{"formula": "triclinic C₆H₅O₂N", "sg": "P-1, triclinic", "xc": "r²SCAN+rVV10", "field gradient Vzz (N) [×10²¹ V/m²]": -7.72, "field gradient's asymmetry (N)": 0.26, "quadrupole coupling size (N) [MHz]": 3.82, "highest NQR line (N) [MHz]": 3.11}
{"formula": "orthorhombic Sr₂RhAuIn₄", "sg": "Amm2, orthorhombic", "xc": "r²SCAN", "field gradient Vzz (Rh) [×10²¹ V/m²]": 5.00}
{"formula": "tetragonal Ba₂AgZn₄Si₃", "sg": "P-4m2, tetragonal", "xc": "r²SCAN", "field gradient Vzz (Ba) [×10²¹ V/m²]": 3.69, "field gradient's asymmetry (Ba)": 0.69, "quadrupole coupling size (Ba) [MHz]": 21.1, "highest NQR line (Ba) [MHz]": 11.3, "field gradient Vzz (Ag) [×10²¹ V/m²]": 10.1, "field gradient's asymmetry (Ag)": 0.00}
{"formula": "orthorhombic Nb₂Al₃", "sg": "Fdd2, orthorhombic", "xc": "r²SCAN", "field gradient Vzz (Nb) [×10²¹ V/m²]": -3.63, "field gradient's asymmetry (Nb)": 0.46, "quadrupole coupling size (Nb) [MHz]": 28.1, "highest NQR line (Nb) [MHz]": 4.60}
{"formula": "Ru4Rh2Pt3", "sg": "C2/m", "xc": "r²SCAN", "field gradient Vzz (Rh) [×10²¹ V/m²]": -1.34, "field gradient's asymmetry (Rh)": 0.36}
{"formula": "rhombohedral Y₄Te₃S", "sg": "R-3m, rhombohedral", "xc": "r²SCAN+rVV10", "field gradient Vzz (S) [×10²¹ V/m²]": -1.49, "field gradient's asymmetry (S)": 0.00, "quadrupole coupling size (S) [MHz]": 2.51, "highest NQR line (S) [MHz]": 1.25}
{"formula": "hexagonal Mo₂GeB", "sg": "P6₃/mmc, hexagonal", "xc": "r²SCAN", "field gradient Vzz (Mo) [×10²¹ V/m²]": 1.54, "field gradient's asymmetry (Mo)": 0.00, "quadrupole coupling size (Mo) [MHz]": 0.819, "highest NQR line (Mo) [MHz]": 0.246, "field gradient Vzz (Ge) [×10²¹ V/m²]": -10.2, "field gradient's asymmetry (Ge)": 0.00}
{"formula": "monoclinic Cr₅Te₄Se₄", "sg": "C2/m, monoclinic", "xc": "r²SCAN", "field gradient Vzz (Te) [×10²¹ V/m²]": 9.75, "field gradient's asymmetry (Te)": 0.76}
{"formula": "tetragonal Cs₄CaF₅", "sg": "I4/m, tetragonal", "xc": "r²SCAN", "field gradient Vzz (Cs) [×10²¹ V/m²]": -6.05, "field gradient's asymmetry (Cs)": 0.44, "quadrupole coupling size (Cs) [MHz]": 0.501, "highest NQR line (Cs) [MHz]": 0.105, "field gradient Vzz (Ca) [×10²¹ V/m²]": 0.38, "field gradient's asymmetry (Ca)": 0.00}
{"formula": "FrZn2HP2O8", "sg": "Cmce", "xc": "r²SCAN", "field gradient Vzz (Fr) [×10²¹ V/m²]": -7.60, "field gradient's asymmetry (Fr)": 0.86, "field gradient Vzz (Zn) [×10²¹ V/m²]": -1.63, "field gradient's asymmetry (Zn)": 0.07, "quadrupole coupling size (Zn) [MHz]": 4.80, "highest NQR line (Zn) [MHz]": 1.44}
{"formula": "monoclinic Sc₃RhSi₃", "sg": "C2/m, monoclinic", "xc": "r²SCAN", "field gradient Vzz (Rh) [×10²¹ V/m²]": 4.03, "field gradient's asymmetry (Rh)": 0.77}
{"formula": "hexagonal Hf₃RuAl₃Ge₂", "sg": "P-62m, hexagonal", "xc": "r²SCAN", "field gradient Vzz (Hf) [×10²¹ V/m²]": 11.9, "field gradient's asymmetry (Hf)": 0.74, "quadrupole coupling size (Hf) [MHz]": 969, "highest NQR line (Hf) [MHz]": 196, "field gradient Vzz (Al) [×10²¹ V/m²]": -2.73, "field gradient's asymmetry (Al)": 0.43}
{"formula": "TlSmMo2O8", "sg": "Pbcn", "xc": "r²SCAN", "field gradient Vzz (Tl) [×10²¹ V/m²]": 5.47, "field gradient's asymmetry (Tl)": 0.75, "field gradient Vzz (Mo) [×10²¹ V/m²]": -8.43, "field gradient's asymmetry (Mo)": 0.39, "quadrupole coupling size (Mo) [MHz]": 4.49, "highest NQR line (Mo) [MHz]": 1.31}
{"formula": "triclinic Gd₂Cu(SO₄)₂(TeO₃)₂", "sg": "P-1, triclinic", "xc": "r²SCAN+U", "field gradient Vzz (Gd) [×10²¹ V/m²]": 6.36, "field gradient's asymmetry (Gd)": 0.82, "quadrupole coupling size (Gd) [MHz]": 195, "highest NQR line (Gd) [MHz]": 108, "field gradient Vzz (Cu) [×10²¹ V/m²]": -18.4, "field gradient's asymmetry (Cu)": 0.36}
{"formula": "tetragonal CaRhIrAs₂", "sg": "I-4m2, tetragonal", "xc": "r²SCAN", "field gradient Vzz (Ca) [×10²¹ V/m²]": -0.60, "field gradient's asymmetry (Ca)": 0.00, "quadrupole coupling size (Ca) [MHz]": 0.590, "highest NQR line (Ca) [MHz]": 0.126, "field gradient's asymmetry (Rh)": 0.00}
{"formula": "CoRu3", "sg": "Pmmn", "xc": "r²SCAN", "field gradient Vzz (Co) [×10²¹ V/m²]": -0.74, "field gradient's asymmetry (Co)": 0.11, "quadrupole coupling size (Co) [MHz]": 7.48, "highest NQR line (Co) [MHz]": 1.60}
{"formula": "C15b AuBe₅", "xc": "r²SCAN", "field gradient Vzz (Au) [×10²¹ V/m²]": 0.00}
{"formula": "monoclinic NiMn₂Cl₆", "sg": "C2/m, monoclinic", "xc": "r²SCAN+U+rVV10", "field gradient Vzz (Ni) [×10²¹ V/m²]": -0.92, "field gradient's asymmetry (Ni)": 0.06, "quadrupole coupling size (Ni) [MHz]": 3.60, "highest NQR line (Ni) [MHz]": 1.80, "field gradient Vzz (Mn) [×10²¹ V/m²]": 0.90, "field gradient's asymmetry (Mn)": 0.39}
{"formula": "monoclinic Cu₂CdGeSe₃S", "sg": "Cm, monoclinic", "xc": "r²SCAN", "field gradient Vzz (Ge) [×10²¹ V/m²]": -0.53, "field gradient's asymmetry (Ge)": 0.89, "quadrupole coupling size (Ge) [MHz]": 2.49, "highest NQR line (Ge) [MHz]": 0.387, "field gradient Vzz (S) [×10²¹ V/m²]": 11.6, "field gradient's asymmetry (S)": 0.15}
{"formula": "Rb2KAg3P2", "sg": "R-3m", "xc": "r²SCAN+rVV10", "field gradient Vzz (Rb) [×10²¹ V/m²]": 1.53, "field gradient's asymmetry (Rb)": 0.00, "quadrupole coupling size (Rb) [MHz]": 4.95, "highest NQR line (Rb) [MHz]": 2.48, "field gradient Vzz (K) [×10²¹ V/m²]": -1.00, "field gradient's asymmetry (K)": 0.00}
{"formula": "CsZnAlAs2", "sg": "Cmme", "xc": "r²SCAN+rVV10", "field gradient Vzz (Cs) [×10²¹ V/m²]": -1.62, "field gradient's asymmetry (Cs)": 0.29, "quadrupole coupling size (Cs) [MHz]": 0.135, "highest NQR line (Cs) [MHz]": 0.029, "field gradient Vzz (Zn) [×10²¹ V/m²]": -18.2, "field gradient's asymmetry (Zn)": 0.04}
{"formula": "orthorhombic RbAgThSe₃", "sg": "Cmcm, orthorhombic", "xc": "r²SCAN+rVV10", "field gradient Vzz (Rb) [×10²¹ V/m²]": 1.01, "field gradient's asymmetry (Rb)": 0.15, "quadrupole coupling size (Rb) [MHz]": 3.24, "highest NQR line (Rb) [MHz]": 1.63, "field gradient Vzz (Ag) [×10²¹ V/m²]": -2.69, "field gradient's asymmetry (Ag)": 0.11}
{"formula": "tetragonal Y₂MnFeSi₂", "sg": "P-4m2, tetragonal", "xc": "r²SCAN", "field gradient Vzz (Y) [×10²¹ V/m²]": 0.99, "field gradient's asymmetry (Y)": 0.83, "field gradient Vzz (Mn) [×10²¹ V/m²]": 0.72, "field gradient's asymmetry (Mn)": 0.29, "quadrupole coupling size (Mn) [MHz]": 5.76, "highest NQR line (Mn) [MHz]": 1.70}
{"formula": "triclinic La₄NiFe₃O₁₂", "sg": "P-1, triclinic", "xc": "r²SCAN+U", "field gradient Vzz (Ni) [×10²¹ V/m²]": -0.76, "field gradient's asymmetry (Ni)": 0.47, "quadrupole coupling size (Ni) [MHz]": 2.98, "highest NQR line (Ni) [MHz]": 1.54}
{"formula": "monoclinic FrSO₃F", "sg": "P2₁/c, monoclinic", "xc": "r²SCAN", "field gradient Vzz (F) [×10²¹ V/m²]": 23.0, "field gradient's asymmetry (F)": 0.00}
{"formula": "monoclinic Ag₂MgCoF₆", "sg": "P2₁/c, monoclinic", "xc": "r²SCAN+U", "field gradient Vzz (Ag) [×10²¹ V/m²]": -2.99, "field gradient's asymmetry (Ag)": 0.14, "field gradient Vzz (Mg) [×10²¹ V/m²]": 0.085, "field gradient's asymmetry (Mg)": 0.53, "quadrupole coupling size (Mg) [MHz]": 0.408, "highest NQR line (Mg) [MHz]": 0.117}
{"formula": "Cd3SeS2", "sg": "Fdd2", "xc": "r²SCAN+rVV10", "field gradient Vzz (Se) [×10²¹ V/m²]": -1.01, "field gradient's asymmetry (Se)": 0.39}
{"formula": "monoclinic SrPb₂IrO₆", "sg": "P2₁/c, monoclinic", "xc": "r²SCAN", "field gradient Vzz (Sr) [×10²¹ V/m²]": -8.17, "field gradient's asymmetry (Sr)": 0.36, "quadrupole coupling size (Sr) [MHz]": 60.3, "highest NQR line (Sr) [MHz]": 9.94, "field gradient Vzz (Pb) [×10²¹ V/m²]": -7.45, "field gradient's asymmetry (Pb)": 0.90}
{"formula": "Ba3TaN3Cl2", "sg": "P63cm", "xc": "r²SCAN", "field gradient Vzz (Ta) [×10²¹ V/m²]": -14.5, "field gradient's asymmetry (Ta)": 0.08, "quadrupole coupling size (Ta) [MHz]": 1109, "highest NQR line (Ta) [MHz]": 238}
{"formula": "SrLaCoO4", "sg": "I4mm", "xc": "r²SCAN+U", "field gradient Vzz (Sr) [×10²¹ V/m²]": -2.16, "field gradient's asymmetry (Sr)": 0.00, "quadrupole coupling size (Sr) [MHz]": 15.9, "highest NQR line (Sr) [MHz]": 2.65, "field gradient Vzz (La) [×10²¹ V/m²]": -8.43, "field gradient's asymmetry (La)": 0.00}
{"formula": "Y2InSe", "sg": "R-3m", "xc": "r²SCAN+rVV10", "field gradient Vzz (Y) [×10²¹ V/m²]": 0.90, "field gradient's asymmetry (Y)": 0.00, "field gradient Vzz (In) [×10²¹ V/m²]": -22.9, "field gradient's asymmetry (In)": 0.00, "quadrupole coupling size (In) [MHz]": 428, "highest NQR line (In) [MHz]": 71.3}
{"formula": "orthorhombic hafnium monosilicide (HfSi)", "sg": "Cmcm, orthorhombic", "xc": "r²SCAN", "field gradient Vzz (Hf) [×10²¹ V/m²]": -4.79, "field gradient's asymmetry (Hf)": 0.35, "quadrupole coupling size (Hf) [MHz]": 390, "highest NQR line (Hf) [MHz]": 82.5, "field gradient Vzz (Si) [×10²¹ V/m²]": -1.63, "field gradient's asymmetry (Si)": 0.21}